Nb₂CuSb₃ in P4̄m2, tetragonal (-0.75% uniaxial strain along [001]) was studied in PBEsol+DMFT, where its Sommerfeld coefficient equals 9.468 mJ/(mol K²). rhombohedral GaLaO₃ in R3̄c, rhombohedral was studied in r2SCAN, where its heat capacity at constant volume (50 K) equals 17.5 J/(mol K), its heat capacity at constant volume (100 K) equals 45.5 J/(mol K), its heat capacity at constant volume (200 K) equals 83.0 J/(mol K), its heat capacity at constant volume (298 K) equals 100.5 J/(mol K), its heat capacity at constant volume (600 K) equals 117.5 J/(mol K) and its heat capacity at constant volume (1000 K) equals 122.0 J/(mol K). Within a learned potential, harmonic, at constant volume, without any electrons' part, on a structure that the potential relaxed and DFT didn't, Sr7Mg5Cd12As16 in C2/m (element: Mg) is found to have a constant-volume heat capacity CV at 298 K (MLIP, harmonic approximation) of 956 J/(mol K). Within r2SCAN, Heusler FeCo₂Ge in Fm3̄m, cubic is found to have an E_hull of 0.0 meV per atom, a cohesive energy of 4.70 eV/atom, a N(EF) of 0.15 per eV per atom, a bare electronic specific heat coefficient γ of 1.44 mJ/(mol K²) and a ρ_calc of 8.82 g/cm3.